{"compound": "ZnNi₄Zr(111) surface", "space_group": "F4̄3m, no. 216", "system": "terminated by Zn over Ni and, on the other side, terminated by 3 Ni over Zr", "method": "r2SCAN", "surface energy γ̄ (mean of top and bottom surfaces) [J m⁻²]": 2.14, "mean tensile surface stress averaged over in-plane directions [N/m]": 1.3}
{"compound": "AgKO₂", "space_group": "C2/c, no. 15", "system": "biaxial ε∥ = +0.5%, (001) plane", "method": "r2SCAN", "minimum optical phonon frequency ω_min at the Γ point (imaginary modes negative) [1/cm]": 97.62, "⟨ε∞⟩": 3.747, "n_avg (long-wavelength limit, mean over directions)": 1.936}